Computed values

At the DFT-PBEsol level, CdZn5Te6 [P3m1] shows a wavenumber of the lowest-lying optical phonon at the Brillouin zone centre (negative if imaginary) of 23.08 cm^-1. According to r2SCAN+rVV10, C7H7NO3 [P-1] has a carbon 2p occupation number per atom of 2.6, a band center ε_2p − E_VBM of occupied C states of -4.98 eV, a hydrogen 1s occupation number per atom of 0.7, a band center ε_1s − E_VBM of occupied H states of -5.96 eV, an oxygen 2p occupation number per atom of 4.5 and a band center ε_2p − E_VBM of occupied O states of -3.59 eV. According to DFT-r2SCAN, Zn₃Co₂ [P4₁32, #213] has an incompressibility of 142 GPa. According to r2SCAN+SOC, Ag3Ga3SiSe8 [P-4] has an intrinsic σ/τ at 900 K of 0.00094 ×10¹⁸ per Ω m s.